Computed values

1. Al2AmO8Si2 in P-3c1: DFT (r2SCAN) enthalpy of formation -3.2 eV per atom
2. CN2O2Y2 in P-3m1, +3% biaxial strain in the (0001) plane: PET-OMAD-S (machine-learned potential) E_strain 15.34 meV per atom, half-trace of the in-plane stress tensor (compression negative) 5.790 GPa
3. AsCa2CuP2Zn2 in P63mc, wavelength: 248: HSE06 with independent particles, at long wavelengths zero-frequency refractive index n(0) from HSE06 bands in the IPA 3.04, long-wavelength birefringence in the independent-particle approximation with HSE06 bands 0.003
4. MnNa2S6Zr2 in C2/m: DFT (r2SCAN) closest Zr–S contact distance 2.57 Å, closest Mn–S contact distance 2.58 Å, closest Na–S contact distance 2.86 Å
5. Se4Sn3 in R-3m, start: r²SCAN: G₀W₀@r2SCAN G0W0 quasiparticle lifetime of electrons 2 eV above the Fermi level 15.0 fs, G0W0 electron inelastic mean free path at 2 eV 6.5 nm, τh at 2 eV (G₀W₀) 5.1 fs, hot-hole inelastic mean free path λh at 2 eV from one-shot GW 2.5 nm, G0W0 electron inelastic mean free path at 5 eV 1.1 nm
6. Au2MgZn in P4/mmm: HISS+SOC calculated energy band gap 0.0 eV
7. Ga4IrLa2Pt3 in P-4m2: DFT (r2SCAN) (remark: metallic, and in good metals electrons carry most of the heat) ratio of bulk to shear moduli (K/G) 3.76, longitudinal sound velocity 3.98 km s⁻¹, transverse wave speed cT 1.76 km s⁻¹, average sound velocity 1.99 km s⁻¹, ΘD 221 K, minimum lattice thermal conductivity κ_min 0.58 W/m·K
8. BeO(10-10)/PdSe(100) heterojunction: r2SCAN+rVV10 with HSE06 band edges valence-band offset (BeO minus PdSe) -3.13 eV, conduction-band offset (BeO minus PdSe) 5.56 eV
9. CaFeO12P4 in C2/c: r2SCAN+U shifted to the HSE06 gap absorption threshold for vertical transitions at α = 1 μm⁻¹ 5.95 eV, calculated excess of the optical onset over the energy gap 1.49 eV, absorption threshold for vertical transitions at α = 10 μm⁻¹ 7.34 eV, direct optical absorption coefficient α at λ = 589 nm 0.00 per μm, maximum theoretical PV efficiency for a 0.5-micrometer-thick absorber (direct absorption only) 0.0 %
10. BiLa3Se2 in P-3m1: hybrid DFT (HSE06) calculated energy band gap 0.0 eV
11. CdO6SnW in P42nm, (100) face, 4.8 Å film: hybrid DFT (HSE06) γ_surf 0.7 J m-2
12. C16H13ClO2S in P-1, V_Cl center: r2SCAN+rVV10 with HSE06 band edges (remark: further charges may be stable) ZPL (h⁺ capture at q = -1) 3.17 eV, lattice reorganization energy λ (h⁺ capture, initial q = -1) 0.62 eV, ⟨ħω⟩ (h⁺ capture, initial q = -1) 99 meV, PL peak position for radiative hole capture by the -1 charge state 2.55 eV, emission bandwidth at 300 K for hole capture by a center of charge -1 0.60 eV